Calculated properties

Within rVV10, HfPt<sub>3</sub>S<sub>8</sub> (#164) (-3% biaxial strain in the (0001) plane) is found to have a lowest ω<sub>opt</sub>(Γ) (< 0 if imaginary) of 20.67 1/cm.

Within PET-OMat-S (machine-learned potential), IrCoRhAl<sub>4</sub> (#38) (+2% biaxial strain in the (001) plane) is found to have a ΔE vs. the undeformed cell of 10.22 meV per atom and a mean in-plane stress (negative in compression) of 5.455 GPa.